Computed values

DFT-r2SCAN gives Sr2LaAlO5 [Pna21] a formation energy of -3.33 eV/atom.
PBE+D3(BJ) gives a 2D slab of SnCuO2 [P4mm] (1L) an energy of cleavage of 0.38 J m-2.
HSE06@PBE gives PbSi5N8 [R-3m] a calculated Eg^dir of 2.315 eV.
DFT-r2SCAN gives TlFr2Br5 [P4/mmm] a calculated band gap of 1.30 eV.